r2SCAN+rVV10 run on Cs₂PaS₆U₂ (C2/m, No. 12) finished: ΔE_hull = 22 meV per atom, cohesive energy per atom = 5.35 eV per atom, density = 5.45 g/cm^3, formation energy with SOC = -1.797 eV per atom
DFT (PBEsol) run on Mg4IrCu (I422) finished: E_f = -0.24 eV per atom
DFT (PBEsol) run on H₆LiNaO₆Pt (P3, No. 143) finished: CBM effective mass = 1.28 m₀
r2SCAN+rVV10 run on RbPbInBr6 (P-31c) finished: ΔE_hull = 45 meV per atom, cohesive energy per atom = 2.94 eV per atom, density = 4.37 g/cm^3, formation energy with SOC = -1.189 eV per atom
r2SCANh run on FeHNiO₆Te (P2₁, No. 4) finished: maximum on-site magnetic moment = 3.97 μ_B, saturation magnetisation μ_0M_s = 0.00 T, energy advantage of parallel spin alignment over the best alternative arrangement = -48 meV per magnetic atom
r2SCAN+rVV10 and r2SCAN run on HgCd2SeS2 (Cmc21) finished: dimensionless Fröhlich coupling strength for electrons = 0.474, polaronic binding energy of a conduction electron = 12 meV, polaron-renormalized electron effective mass = 0.10 m₀, hole Fröhlich coupling constant = 1.33, binding energy E_pol of a hole polaron = 33 meV, polaron effective mass mp* (holes) = 1.0 m₀
r2SCAN meta-GGA run on La₃Ni₂Si₇ (Cmmm, No. 65) finished: E_f = -0.60 eV per atom
r2SCAN meta-GGA run on CuFeKS₂ (I4̄m2, No. 119) finished: largest magnetic moment from the spin density integrated over an atomic sphere = 3.09 μ_B
r2SCAN with spin–orbit coupling run on CFeLa (Fmmm, No. 69) finished: Fe orbital magnetic moment (spin quantization axis along b) = 0.030 μ_B
r2SCAN meta-GGA run on B₂GeLa₃Rh₉ (P3̄m1, No. 164) finished: N(EF) = 0.73 per eV per atom
r2SCAN meta-GGA run on β-Ge₃N₄ (P6₃/m, No. 176) finished: r2SCAN Boltzmann-transport lattice thermal conductivity κl along the best-conducting direction at 300 K = 104.79 W/mK
MACE-MPA-0 (machine-learned potential) run on LaSc2LuO6 (P3m1) finished: cell volume per atom = 13.0 Å³/atom
r2SCAN meta-GGA run on LaY2Mg3RhIr2 (Amm2) finished: perceptual lightness L* = 79, colour parameter a* = -1, CIE b* = -1, CIE 1976 a,b chroma = 2
r2SCAN meta-GGA run on LaIn(AsO4)2 (I-4), at 600 K finished: κ_lat = 1.3 W/mK, phonon thermal conductivity of the isotopically pure crystal = 1.3 W/mK, lattice thermal conductivity of a polycrystal with 100 nm grains = 1.2 W/mK, phonon thermal diffusivity Dph = 0.41 mm²/s, CV/V = 3.12 MJ/(m³ K), heat-capacity-weighted anharmonic linewidth (% of frequency) = 6.1
r2SCAN+rVV10 run on Se₂Te (P1, No. 1) finished: mean Bader atomic volume of tellurium = 32.1 Å³, mean Bader atomic volume of selenium = 27.6 Å³
r2SCAN meta-GGA run on Cu₃La₃Pd (Imm2, No. 44) finished: E_f = -0.33 eV per atom
r2SCAN+U run on Co2SiO4 (Fd-3m), at 600 K finished: third-order force as a percentage of the second-order force for classical thermal displacements = 21, four-phonon percentage of the total scattering rate of heat-carrying phonons = 9, coherence contribution to lattice thermal conductivity in percent = 8
r2SCAN, against HSE06's band edges run on GeO₄Ti (Cmmm, No. 65), platinum atom occupying a titanium lattice site finished: depth of the donor charge transition level from the CBM = 2.09 eV, deepest defect level measured from the nearest band edge = 0.80 eV
B3PW91 run on Mg3Pb2HgS6 (P3m1) finished: theoretical direct gap Eg,dir = 2.652 eV
r2SCAN meta-GGA run on La3Ni7Si4 (C2/m) finished: average Bader charge of La = 1.43 e, average Bader charge of Ni = -0.50 e, average Bader charge of Si = -0.20 e
r2SCAN+rVV10 run on Cl₆H₂Sb (C2/c, No. 15) finished: ΔE_hull = 63 meV per atom, cohesive energy per atom = 2.47 eV per atom, density = 2.62 g/cm^3, formation energy with SOC = -0.761 eV per atom
r2SCAN meta-GGA run on Pd₄Sb₃Sr₂Y (P4̄m2, No. 115) finished: average interband contribution to Im(ε) in the 800–2500 nm range = 21
r2SCAN meta-GGA run on Cr6Ru (Fmmm) finished: E_f = 0.08 eV per atom
r2SCAN meta-GGA run on CoHf₃Sb₂Zr₃ (P6̄2m, No. 189) (remark: metallic, and in good metals electrons carry most of the heat) finished: B/G ratio = 1.66, speed of longitudinal sound waves = 4.84 km/s, shear sound velocity = 2.80 km/s, average sound velocity = 3.11 km/s, TD = 336 K, minimum lattice contribution to the thermal conductivity = 0.77 W/mK
r2SCAN+D3(BJ) run on Cl₆LiRbSn(112̄0) surface (P312, No. 149), 13.0 Å thick film finished: VBM depth below vacuum = 6.76 eV
HSE06+BSE run on As₄N₃O₆Rb (P6/mmm, No. 191), in the unit cell of KAs₄N₃O₆ finished: lowest direct exciton binding energy = 1.280 eV, spectral reflectance at 589 nm = 11.42 %, refractive index at 589 nm = 2.021
WC run on Hg₃MgS₂Te₂ (Amm2, No. 38) (remark: doubtful: it includes the strain energy of another functional's geometry) finished: E_f = -0.35 eV per atom
HSE06 with spin–orbit coupling run on cubic TiS2 (Fd-3m), electrons finished: maximum power factor per unit relaxation time (PF/τ) for Seebeck magnitudes ≥ 100 μV/K at 600 K = 11 ×10¹⁰ W/(m K² s), maximum power factor per unit relaxation time (PF/τ) for Seebeck magnitudes ≥ 100 μV/K at 900 K = 23 ×10¹⁰ W/(m K² s)
r2SCAN meta-GGA run on As₃P₂Sc₆Sn (C2/m, No. 12) finished: number of 4s electrons per arsenic atom in filled states = 1.6, occupied As 4s band centre relative to EF = -10.64 eV, number of 4p electrons per arsenic atom in filled states = 4.0, occupied As 4p band centre relative to EF = -2.55 eV, number of 3p electrons per phosphorus atom in filled states = 4.1, occupied P 3p band centre relative to EF = -2.65 eV
HSE06 hybrid DFT run on C₁₀H₁₆Cl₂N₄O₃ (P1̄, No. 2) finished: theoretical energy band gap = 3.48 eV
r2SCAN meta-GGA run on MgZr2Ag (P4mm), (100) surface, ending in MgZr over ZrAg and, on the other side, ending in ZrAg over MgZr finished: mean surface excess energy per unit area = 1.59 J/m2, average tensile surface stress (τ11 + τ22)/2 = 2.1 N/m
r2SCAN meta-GGA run on BBaCu₂Se₄ (I4̄2m, No. 121) finished: bulk modulus = 62 GPa